Computed values

* TbS$_{2}$ (terbium disulfide) (space group P2$_{1}$/c): the study of doping limits (r2SCAN, against HSE06's band edges) lowest Fermi level attainable by p-type doping, referenced to the VBM -0.23 eV
* 2H-tungsten sulfoselenide (space group P6$_{3}$mc): the study of doping limits (r2SCAN+rVV10, against HSE06's band edges) lowest Fermi level attainable by p-type doping, referenced to the VBM -1.98 eV, CBM energy minus n-type Fermi-level pinning energy -0.98 eV
* Ag$_{4}$SiO$_{4}$ (silver orthosilicate) (space group P4$_{2}$/n): the study of doping limits (r2SCAN, against HSE06's band edges) lowest Fermi level attainable by p-type doping, referenced to the VBM -0.54 eV, CBM energy minus n-type Fermi-level pinning energy -0.12 eV